- rubidium silver sulfide RbAgS3 (space group C2/c), (001)-oriented surface: r2SCAN meta-GGA surface energy 0.14 J/m2
- N2SeS2O2 (space group C2/c), (310)-oriented surface: r2SCAN+rVV10 surface energy 0.19 J/m2
- CoAsS (space group Pmn21), (010) surface, ending in S over Co: r2SCAN meta-GGA surface energy 1.64 J/m2
- KAg2SbS4 (space group I-42m), (101) surface: r2SCAN meta-GGA surface energy 0.23 J/m2
- CaScNi2Al4 (space group Amm2), (010) surface, 4.0 Å film: r2SCAN meta-GGA surface energy 1.57 J/m2
- intermetallic Mg3MnRh4 (space group Im-3m), (100)-oriented surface: r2SCAN meta-GGA surface energy 1.97 J/m2
- manganese germanide Mn12Ge5 (space group R32), (10-17)-oriented surface: r2SCAN meta-GGA surface energy 1.40 J/m2
- actinium nickel boride AcNi2B2 (space group I4/mmm), (001)-oriented surface, non-spin-polarized: GGA-PBEsol surface energy 1.53 J/m2
- HfFePtAl (space group F-43m), (110) surface, 4.4 Å film: GGA-PBEsol surface energy 1.89 J/m2
- Al2Se3 (dialuminum triselenide) (space group Cc), (010)-oriented surface: r2SCAN meta-GGA surface energy 0.42 J/m2
- calcium platinum phosphide Ca2PtP (space group Amm2), (010)-oriented surface, 4.3 Å thick film: HSE06 hybrid DFT (remark: doubtful: it includes the strain energy of another functional's geometry) surface energy 0.78 J/m2
- ordered CdTe0.2Se0.8 (space group P3m1), (11-20)-oriented surface: r2SCAN meta-GGA surface energy 0.28 J/m2
- KZnAs (space group P-6m2), (0001) surface: r2SCAN+rVV10 (remark: may be polar) surface energy 0.92 J/m2
- intermetallic RbNi2In9 (space group P6/mmm), (11-21)-oriented surface, non-spin-polarized: r2SCAN meta-GGA surface energy 0.56 J/m2
- Sc(NH3)Br3 (space group P-1), (101) surface, ending in H over H and Br: r2SCAN+rVV10 surface energy 0.13 J/m2
- intermetallic RhGa3 (space group Cmcm), (111)-oriented surface, top layer Ga, then Ga and Ga: r2SCAN meta-GGA surface energy 1.05 J/m2
- gallium bismuth arsenide Ga8BiAs7 (space group F-43m), (311)-oriented surface: r2SCAN meta-GGA surface energy 0.74 J/m2
- 9R-BaMnO3 (space group R-3m), (10-11) surface: r2SCAN+U surface energy 0.87 J/m2
- Zr15TaO32 (space group I222), (013) surface: r2SCAN meta-GGA (remark: perhaps lowered by a distortion) surface energy 1.39 J/m2
- calcium neodymium telluride CaNd3Te4 (space group I4/mmm), (100)-oriented surface: r2SCAN meta-GGA surface energy 0.41 J/m2
- intermetallic Zr3ZnIn2 (space group P4/mmm), (110)-oriented surface, 8.7 Å thick film: HSE06 hybrid DFT (remark: doubtful: it includes the strain energy of another functional's geometry) surface energy 1.50 J/m2
- CuBeTiPN4 (space group I-4), (102)-oriented surface: r2SCAN meta-GGA (remark: may be polar) surface energy 2.00 J/m2
- ordered W0.75Mo0.25O3 (space group P-1), (001)-oriented surface: r2SCAN+U+rVV10 surface energy 0.49 J/m2
- intermetallic YMgCu10 (space group Pmmm), (010)-oriented surface: r2SCAN meta-GGA surface energy 1.52 J/m2
- D03 Fe3Ga, (311)-oriented surface: r2SCAN meta-GGA surface energy 1.92 J/m2
- nickel beryllium silicide Ni2BeSi (space group Fm-3m), (211)-oriented surface, non-spin-polarized: r2SCAN meta-GGA surface energy 2.12 J/m2
- intermetallic AgCu7 (space group P4/mmm), (110)-oriented surface, 7.4 Å thick film: EAM (force field) surface energy 1.23 J/m2
- NiSnO3 (nickel(II) stannate) (space group R-3), (10-14)-oriented surface: r2SCAN+U surface energy 1.26 J/m2
- WOF6 (space group Cm), (20-1)-oriented surface: r2SCAN+U+rVV10 surface energy 0.11 J/m2
- anti-Ruddlesden-Popper Ba4Sb2O, (103)-oriented surface, top layer half a plane of Ba, then Sb: r2SCAN+rVV10 surface energy 0.64 J/m2
- intermetallic Pd2Ag7 (space group P-31m), (0001)-oriented surface, 13.9 Å thick film: HSE06 hybrid DFT (remark: doubtful: it includes the strain energy of another functional's geometry) surface energy 0.76 J/m2
- CaCo2SiO6 (space group C2/m), (010)-oriented surface, non-spin-polarized: r2SCAN+rVV10 surface energy 2.01 J/m2